{"compound": "TiGeSi2O8", "space_group": "P3m1", "method": "rigid-ion Morse (force field)", "volume of the unit cell [Å³]": 233.4, "number of atoms in the cell": 12, "volume per atom [Å³]": 19.45}
{"compound": "Sr2Ag3Ge5", "space_group": "P-4m2", "method": "r²SCAN", "volume of the unit cell (Z = 1) [Å³]": 218.4}
{"compound": "MnFe", "space_group": "R-3m", "method": "TM", "remark": "doubtful", "volume of the unit cell (hexagonal axes, 6 atoms) [Å³]": 62.70, "volume per atom [Å³]": 10.45}
{"compound": "SnCdSeTe", "space_group": "P4mm", "method": "HISS", "volume of the unit cell [Å³]": 112.4, "number of atoms in the cell": 4}
{"compound": "CaZn2O3", "space_group": "P3m1", "method": "SevenNet-0 (machine-learned potential)", "volume of the unit cell [Å³]": 170.3, "number of atoms in the cell": 12}
{"compound": "W4Ni2B", "space_group": "Fd-3m", "method": "PBE", "volume of the unit cell [Å³]": 1481, "number of atoms in the cell": 112, "volume per atom [Å³]": 13.22}
{"compound": "LaW2Si2C", "space_group": "P4/mmm", "method": "r2SCAN+SOC", "volume of the unit cell [Å³]": 98.22, "number of atoms in the cell": 6}
{"compound": "Ba5As3", "space_group": "P6_3/mcm", "method": "PET-MAD-S 1.6 (machine-learned potential)", "volume of the unit cell [Å³]": 607.9, "number of atoms in the cell": 16}
{"compound": "Fe3P", "space_group": "I-4", "method": "revPBE+D3", "volume of the unit cell (Z = 8) [Å³]": 341.8}
{"compound": "Sr3Ag2PdZn3Ga3", "space_group": "Cm", "method": "PBEsol", "remark": "doubtful: it relaxed to a cell whose proportions differ from the given one's by over 8%", "volume of the unit cell [Å³]": 548.6, "number of atoms in the cell": 24, "volume per atom [Å³]": 22.86}
{"compound": "YSe", "space_group": "P6_3/mmc", "method": "r²SCAN", "volume of the unit cell [Å³]": 97.56, "number of atoms in the cell": 4, "volume per atom [Å³]": 24.39}
{"compound": "K5Pd7Sc5Te19", "space_group": "P3m1", "method": "PBEsol", "volume of the unit cell (Z = 1) [Å³]": 979.9, "volume per atom [Å³]": 27.22}
{"compound": "Sr2CuZn", "space_group": "R3m", "method": "PBEsol", "volume of the unit cell (hexagonal axes, 12 atoms) [Å³]": 376.4}
{"compound": "ScGe2SbSe5", "space_group": "P3m1", "method": "r2SCAN+rVV10", "volume of the unit cell [Å³]": 224.6, "number of formula units Z": 1}
{"compound": "Mn2Fe5CoB4", "space_group": "Pm", "method": "PET-OMat-S (machine-learned potential)", "volume of the unit cell (12 atoms) [Å³]": 107.6}
{"compound": "Ca2SbF4", "space_group": "P-3m1", "method": "r²SCAN", "volume of the unit cell (28 atoms) [Å³]": 475.2}
{"compound": "HfGe3O8", "space_group": "Pmmm", "method": "MACE-MPA-0 (machine-learned potential)", "volume of the unit cell (12 atoms) [Å³]": 126.2}
{"compound": "Zr2TiPd3Zn6", "space_group": "Imm2", "method": "WC", "volume of the unit cell [Å³]": 362.8, "number of formula units Z": 2}
{"compound": "PdPtAuZn", "space_group": "I4/mmm", "method": "r²SCAN", "volume of the unit cell (16 atoms) [Å³]": 242.4, "volume per atom [Å³]": 15.15}
{"compound": "As4Te3S3", "space_group": "P-1", "method": "r2SCAN+rVV10", "volume of the unit cell [Å³]": 541.6, "number of formula units Z": 2, "volume per atom [Å³]": 27.08}
{"compound": "CO2", "space_group": "Fd-3m", "method": "WC", "volume of the unit cell [Å³]": 251.6, "number of formula units Z": 8}
{"compound": "BaYMg17", "space_group": "R3m", "method": "r²SCAN", "volume of the unit cell (hexagonal axes) [Å³]": 1436, "number of atoms in the cell": 57}
{"compound": "Si4Ge3", "space_group": "C2/m", "method": "PBE", "volume of the unit cell (Z = 2) [Å³]": 278.1}
{"compound": "K2NiPdF6", "space_group": "Fm-3m", "method": "r²SCAN", "volume of the unit cell [Å³]": 563.2, "number of formula units Z": 4}